When monoclinic Y6SbTe3Se2 in C2/m is calculated with r²SCAN+rVV10, the modulus of rigidity is 35.4 GPa, the Young's modulus is 91.1 GPa, the Poisson's ratio σ is 0.29, the D_calc is 6.06 g/cm³, the bulk modulus −V(∂P/∂V) is 71.1 GPa and the elastic anisotropy index Aᵁ is 2.6. When ZrTiO4 in P2/c (at 300 K) is calculated with DFT-r2SCAN, the lattice thermal conductivity κ_L of an individual 100 nm crystallite along the a axis is 5.1 W/m-K, the intragranular κ_lat along the b axis (grain size 100 nm) is 4.0 W/m-K and the lattice thermal conductivity along the c axis within a single 100 nm grain is 6.1 W/m-K. When Hf3In on an a-HfO2 substrate is calculated with DFT-r2SCAN (remark: a learned potential made the glass), the electrode work function (WF) after interface cleavage is 3.65 eV and the unrelaxed W_sep is 2.62 J/m^2. When Lu2RuO6 in I41/acd is calculated with DFT-r2SCAN, the D_calc is 8.32 g/cm³, the energy above the convex hull of competing phases is 61 meV/atom and the cohesive energy is 6.09 eV/atom. We ran DFT-r2SCAN on a (11-20) slab of rhombohedral Mo6TlS8 in R-3 (S-terminated, with MoS beneath) and found that its displacement of surface sulfur atoms away from the middle of the slab is -0.05 Å. We ran r²SCAN + SOC on tetragonal GaCoV2 in P4/mmm and found that its anisotropy constant K is 0.13 MJ/m³. We ran r²SCAN+rVV10 on PdVTe6 in P-1 and found that its resistivity × MFP, worst axis is 55.5 ×10⁻¹⁶ Ω m². We ran DFT-r2SCAN on Ir4Sn3Si in Pm and found that its average net Bader charge per Ir atom is -0.95 e, its average net Bader charge per Sn atom is 0.90 e and its average net Bader charge per Si atom is 1.09 e. We ran DFT-r2SCAN on Cr2RhPt9 in P4/mmm and found that its bulk modulus K is 244 GPa. We ran r²SCAN with HSE06 band edges on F on Se's site in CuAuSe4 in P21/m (site 2e at 0.65 0.25 0.07) and found that its ε(+1/0) − E_v is 0.47 eV and its E_c − ε(+1/0) is 0.02 eV. When monoclinic MoGd2O6 is calculated with DFT-r2SCAN, the pressure coefficient of the highest-frequency mode is 2.0 cm-1/GPa, the Gruneisen parameter of the highest phonon mode is 0.27, the minimum mode Grüneisen parameter γ_min (ω ≥ 50 cm-1) is -1.1 and the incompressibility is 117 GPa. When Sr3Y3MgSe8 in R-3m is calculated with r²SCAN+rVV10, the electron occupation of the 4d subshell per yttrium atom is 1.9, the electron occupation of the 4p subshell per selenium atom is 5.0 and the Se 4p-band center vs. E_F (occupied states) is -3.99 eV.